Simulation summary

Task: estimate the r2SCAN meta-GGA result for SrYb(OH)2Br2 (space group P3m1).
Answer: unit cell volume 149.4 Å³ and number of atoms in the cell 8

Q: What does r2SCAN meta-GGA give for La3CuO5 (space group P1)?
A: The unit cell volume (18 atoms) is 319.5 Å³ and the volume per atom is 17.75 Å³.

Task: estimate the r2SCAN meta-GGA result for MgAuZn2 (space group I-4m2).
Answer: volume of the conventional unit cell 127.0 Å³ and number of atoms in the cell 8

Q: What does r2SCAN meta-GGA give for Mo3P5 (space group P-6m2)?
A: The conventional cell volume (8 atoms) is 127.0 Å³.

Q: What does r2SCAN meta-GGA give for TiIrAl (space group P-62m)?
A: The cell volume is 135.8 Å³ and the number of atoms in the cell is 9.

Task: estimate the DFT (PBEsol) result for La2ZnSnO6 (space group P4/mmm).
Answer: conventional cell volume 128.5 Å³ and number of atoms in the cell 10

Task: estimate the r2SCAN meta-GGA result for SrTh2H6 (space group P4/nmm).
Answer: cell volume 253.4 Å³ and number of formula units Z 2

Task: estimate the r2SCAN+rVV10 result for C28H32N2Si2 (space group P-1).
Answer: volume of the unit cell (64 atoms) 622.1 Å³

Q: What does DFT (PBEsol) give for Na2SnO3 (space group C2/c)?
A: The volume of the conventional unit cell is 582.4 Å³, the number of atoms in the cell is 48 and the volume per atom is 12.13 Å³.

Q: What does r2SCAN+rVV10 give for Mn2O3 (space group C2/c)?
A: The volume of the conventional unit cell is 201.8 Å³, the number of formula units Z is 4 and the volume per atom is 10.09 Å³.

Q: What does DFT (PBEsol) give for TiMo2Nb3C3 (space group R3)?
A: The unit cell volume (hexagonal axes) is 352.5 Å³ and the number of formula units Z is 3.

Q: What does PET-OMAD-S+D3(BJ) (machine-learned potential) give for BaMgGeSe4 (space group P4/nbm)?
A: The unit-cell volume is 394.5 Å³ and the number of atoms in the cell is 14.